* post-perovskite CaPtO3: B3LYP compression modulus 157 GPa
* ScHfIr2 (space group I4/mmm): DFT (LDA) (remark: doubtful: it includes the strain energy of another functional's geometry) formation energy -0.94 eV atom⁻¹